First-principles data

Compound & Space group & Functional & Result \\
\hline
Nb$_{2}$TaVC$_{4}$ & I$\bar{4}$m2 & r²SCAN & frequency of the lowest Γ-point optical mode (negative values denote imaginary frequencies) 163.4 cm⁻¹ \\
ordered Sc$_{0.5}$Ga$_{0.5}$N & P3m1 & GGA-PBEsol & frequency of the lowest Γ-point optical mode (negative values denote imaginary frequencies) 145.8 cm⁻¹; κ$_{l}$,avg (300 K) 48.91 W/m-K; lattice thermal conductivity κ$_{⊥}$ (normal to c) at 300 K 53.98 W/m-K; isotropic average of the lattice thermal conductivity tensor at 300 K in the absence of isotopic disorder 50.41 W/m-K \\